DFT results

GGA-PBEsol run on BeMgSi2As4 (I-4) finished: heat of formation = -0.2 eV per atom
r²SCAN+rVV10 with HSE06 band edges run on Ge3TeSe2 (P3m1), point defect V_{Se}, 1c position, (x, y, z) = (2/3, 1/3, 0.12) (remark: further charges may be stable) finished: spectral width of the emission at T = 300 K (h⁺ capture, initial q = +1) = 0.24 eV
r²SCAN run on Cu4Pt3Ti2 (C2/m) finished: ⟨V_Bader⟩(Ti) = 9.1 Å^3, ⟨V_Bader⟩(Pt) = 19.0 Å^3, ⟨V_Bader⟩(Cu) = 12.0 Å^3
r²SCAN run on ZrBa2O4 (Pbam) finished: heat of formation = -3.3 eV per atom
evGW0@PBEsol run on Al4Sc3YN8 (Cm) finished: theoretical max. energy gap near EF = 2.158 eV, theoretical energy of the lowest unoccupied state relative to the highest occupied state = 2.158 eV
GGA-PBEsol run on FeGaZn3O6 (R3m) finished: V/N = 11 A^3/atom
r²SCAN+U+rVV10 run on Mn(SO4)2·2H2O (P-1) finished: formation energy relative to the convex hull = 16 meV atom⁻¹, ρ = 2.83 g/cc
r²SCAN with spin–orbit coupling run on Ni15CuSn4 (P4/mmm) finished: spin magnetization = 0.15 T